- CoNi (Pmmn): r2SCAN meta-GGA PDOS(E<sub>F</sub>) of cobalt 3d orbitals per eV per atom of Co 0.70, PDOS(E<sub>F</sub>) of nickel 3d orbitals per eV per atom of Ni 0.90
- FeNiRh2 (P4/mmm): r2SCAN meta-GGA PDOS(E<sub>F</sub>) of iron 3d orbitals per eV per atom of Fe 0.41, PDOS(E<sub>F</sub>) of nickel 3d orbitals per eV per atom of Ni 0.93, PDOS(E<sub>F</sub>) of rhodium 4d orbitals per eV per atom of Rh 1.01
- Pd<sub>3</sub>GaBi<sub>2</sub> (Cmc2<sub>1</sub>): r2SCAN meta-GGA PDOS(E<sub>F</sub>) of palladium 4d orbitals per eV per atom of Pd 0.15, PDOS(E<sub>F</sub>) of gallium 4s orbitals per eV per atom of Ga 0.041, PDOS(E<sub>F</sub>) of gallium 4p orbitals per eV per atom of Ga 0.20, PDOS(E<sub>F</sub>) of bismuth 6s orbitals per eV per atom of Bi 0.036, PDOS(E<sub>F</sub>) of bismuth 6p orbitals per eV per atom of Bi 0.35
- Rh4Sn3Si (Pm): r2SCAN meta-GGA PDOS(E<sub>F</sub>) of rhodium 4d orbitals per eV per atom of Rh 0.38, PDOS(E<sub>F</sub>) of tin 5s orbitals per eV per atom of Sn 0.054, PDOS(E<sub>F</sub>) of tin 5p orbitals per eV per atom of Sn 0.30, PDOS(E<sub>F</sub>) of silicon 3p orbitals per eV per atom of Si 0.26
- Ca<sub>2</sub>NiZn<sub>3</sub>Ga<sub>4</sub> (P-4m2): r2SCAN meta-GGA PDOS(E<sub>F</sub>) of calcium 3d orbitals per eV per atom of Ca 0.40, PDOS(E<sub>F</sub>) of nickel 3d orbitals per eV per atom of Ni 0.73, PDOS(E<sub>F</sub>) of zinc 3d orbitals per eV per atom of Zn 0.015, PDOS(E<sub>F</sub>) of gallium 4s orbitals per eV per atom of Ga 0.057, PDOS(E<sub>F</sub>) of gallium 4p orbitals per eV per atom of Ga 0.45
- Y<sub>3</sub>Rh<sub>3</sub>InSn<sub>2</sub> (Amm2): r2SCAN meta-GGA PDOS(E<sub>F</sub>) of yttrium 4d orbitals per eV per atom of Y 0.81, PDOS(E<sub>F</sub>) of rhodium 4d orbitals per eV per atom of Rh 0.51, PDOS(E<sub>F</sub>) of indium 5s orbitals per eV per atom of In 0.025, PDOS(E<sub>F</sub>) of indium 5p orbitals per eV per atom of In 0.86, PDOS(E<sub>F</sub>) of tin 5s orbitals per eV per atom of Sn 0.028, PDOS(E<sub>F</sub>) of tin 5p orbitals per eV per atom of Sn 0.61
- Pd<sub>2</sub>Pt<sub>3</sub>Ga<sub>2</sub> (C2/m): r2SCAN meta-GGA PDOS(E<sub>F</sub>) of palladium 4d orbitals per eV per atom of Pd 0.31, PDOS(E<sub>F</sub>) of platinum 5d orbitals per eV per atom of Pt 0.48, PDOS(E<sub>F</sub>) of gallium 4s orbitals per eV per atom of Ga 0.060, PDOS(E<sub>F</sub>) of gallium 4p orbitals per eV per atom of Ga 0.31
- Ba<sub>2</sub>ZnGa<sub>3</sub>Ge<sub>4</sub> (P-4m2): r2SCAN meta-GGA PDOS(E<sub>F</sub>) of barium 5d orbitals per eV per atom of Ba 0.15, PDOS(E<sub>F</sub>) of zinc 3d orbitals per eV per atom of Zn 0.003, PDOS(E<sub>F</sub>) of gallium 4s orbitals per eV per atom of Ga 0.070, PDOS(E<sub>F</sub>) of gallium 4p orbitals per eV per atom of Ga 0.16, PDOS(E<sub>F</sub>) of germanium 4s orbitals per eV per atom of Ge 0.038, PDOS(E<sub>F</sub>) of germanium 4p orbitals per eV per atom of Ge 0.23